Computed values

Rb2PbSnCl6 (P21/c, No. 14) was studied in r2SCAN+rVV10, where its a-axis electron effective mass equals 0.33 m₀, its electron effective mass along b equals 0.40 m₀ and its effective mass of electrons along the ab-plane normal equals 2.1 m₀.
The (01-12) surface of SrZn(CO3)2 (R-3) (ending in half a plane of O over C, O, half a plane of O and SrZn) was studied in DFT (r2SCAN), where its average surface stress (fxx + fyy)/2 (positive in tension) equals -0.5 N/m.
Within DFT (r2SCAN), VCrIrPt (Pmmm) is found to have a worst-axis resistivity scaling figure of merit ρ0 × λ of 11.3 ×10⁻¹⁶ Ω m² and a charge-current spin polarization Pj of -19 %.
HfCrAl6 (P4/mmm, No. 123) was studied in PBEsol+DMFT, where its largest long-lived d-shell local moment in the paramagnetic state equals 1.785 Bohr magnetons and its maximum equal-time d-shell moment equals 2.565 Bohr magnetons.
Within DFT (r2SCAN), Ca3EuCl4F4 (P4mm, No. 99) is found to have an electron eff. mass (ab plane) of 0.57 m₀ and an electron effective mass along the c axis of 4.2 m₀.
Na2H2P2O7·6H2O (C2/c, No. 15) was studied in r2SCAN+rVV10, where its rate of change of the band gap with pressure equals 140 meV/GPa, its calculated slope of Eg versus the natural logarithm of volume equals -4.31 eV, its calculated direct band gap deformation potential ∂Eg,dir/∂ln V equals -4.31 eV and its bulk modulus (K) equals 30.7 GPa.
Within DFT (r2SCAN), La2SbS5Br (Pnma) is found to have a formation enthalpy of -1.63 eV per atom.
Within DFT (r2SCAN), La3Pd12Ga (P4/mmm, No. 123) is found to have a number of electrons in occupied 5d states per La atom of 2.2, a centroid of the occupied La 5d PDOS (EF = 0) of -2.93 eV, a number of electrons in occupied 4f states per La atom of 0.3, a centroid of the occupied La 4f PDOS (EF = 0) of -2.41 eV, a number of electrons in occupied 4d states per Pd atom of 9.3 and a centroid of the occupied Pd 4d PDOS (EF = 0) of -2.64 eV.